DFT results

α-quartz SiO2 (P3121); DFT-PBEsol; conventional cell volume 116.1 Å³; number of formula units Z 3
HgUO4 (P21/c, No. 14); DFT-r2SCAN; unit cell volume 179.8 Å³; number of formula units Z 2
ReCo2Ni2 (C2/m, No. 12); DFT-r2SCAN; cell volume 113.0 Å³; number of formula units Z 2; volume per atom 11.30 Å³
RhCo6Pd (P-6m2, No. 187); DFT-r2SCAN; cell volume 94.17 Å³; number of atoms in the cell 8